Computed values

| crystal | symmetry | theory | unit cell volume (8 atoms) [Å³] |
|---|---|---|---|
| B20 CoGe | P213 | LDA | 92.69 |